Task: estimate the PBEsol on HSE06 bands result for conduction electrons in wurtzite-derived BeSiN2.
Answer: ħω_max 137 meV

Q: What does r2SCAN meta-GGA give for TiNbC2 (space group P4/mmm, no. 123)?
A: The ħω_max is 94 meV.

Task: estimate the r2SCAN meta-GGA result for Pd8In2S (space group P4/mmm).
Answer: ħω_max 34 meV

Q: What does r2SCAN meta-GGA give for Ba3Zn2Si4 (space group C2/m, no. 12)?
A: The ħω_max is 46 meV.